Zn4Mg2Se4TeS in Cm | HSE06 | unit cell volume (24 atoms): 591.3 Å³ | volume per atom: 24.64 Å³
AgPbSeF in P4/nmm | PBEsol | volume of the unit cell (8 atoms): 156.0 Å³ | volume per atom: 19.50 Å³
Sn2CGe in P3m1 | PBEsol | conventional cell volume: 173.4 Å³ | number of formula units Z: 2
AlInMnNi in P4/mmm | PBEsol | cell volume V (8 atoms): 110.8 Å³ | volume per atom: 13.86 Å³
LuInSe2 in R-3m | r2SCAN+rVV10 | volume of the conventional unit cell (hexagonal axes, 12 atoms): 324.8 Å³
FeCoAs4 in P2/m | r2SCAN | volume of the conventional unit cell: 91.86 Å³ | number of atoms in the cell: 6 | volume per atom: 15.31 Å³
CdHgZn2S4 in Cm | PET-MAD-S 1.6 (machine-learned potential) | volume of the unit cell: 360.2 Å³ | number of formula units Z: 2
SrRhSn in P4/nmm | PBEsol | volume of the conventional unit cell: 150.1 Å³ | number of formula units Z: 2 | volume per atom: 25.01 Å³
Sc2HfO5 in Cmcm | PBE | volume of the unit cell (Z = 4): 437.4 Å³ | volume per atom: 13.67 Å³
BaMoRuAs2 in I-4m2 | mBEEF | volume of the unit cell: 219.1 Å³ | number of formula units Z: 2
Ba2Se3S in P1 | r2SCAN | conventional cell volume: 196.4 Å³ | number of formula units Z: 1
FePdNi in C2/m | EAM (force field) (remark: doubtful: it relaxed to a cell whose proportions differ from the given one's by over 8%) | unit cell volume (12 atoms): 151.3 Å³
AlSe in R-3m | HSE06+D3(BJ) | unit-cell volume (hexagonal axes): 285.4 Å³ | number of atoms in the cell: 12
SrBaH4 in P4/mmm | PET-OMat-S (machine-learned potential) | volume of the unit cell (6 atoms): 114.5 Å³
Cu2MnTiS4 in Fmm2 | HISS | unit cell volume (Z = 4): 631.4 Å³ | volume per atom: 19.73 Å³
NbRhP in Pnma | r2SCAN | cell volume V (12 atoms): 170.2 Å³
Ti4TaNbO13 in P2/m | r2SCAN | conventional cell volume: 482.6 Å³ | number of atoms in the cell: 38
Zn3MnS4 in P-43m | r2SCAN | unit cell volume (8 atoms): 161.0 Å³
PdAuSn2 in P-3m1 | PET-MAD-S 1.6 (machine-learned potential) | cell volume V: 85.58 Å³ | number of atoms in the cell: 4
Au2CuIn in I4/mmm | r2SCAN+rVV10 | unit cell volume (Z = 2): 133.6 Å³
RuCoNiCu2Al5 in Amm2 | HSE12s | volume of the unit cell (Z = 2): 254.8 Å³ | volume per atom: 12.74 Å³
Pr3Pt8Pb in R3m | r2SCAN | volume of the unit cell (hexagonal axes): 706.7 Å³ | number of formula units Z: 3
Li3Fe5VF18 in P321 | r2SCAN+U | conventional cell volume (Z = 1): 308.1 Å³
YZnPO in C2/m | r2SCAN | unit cell volume: 262.6 Å³ | number of formula units Z: 4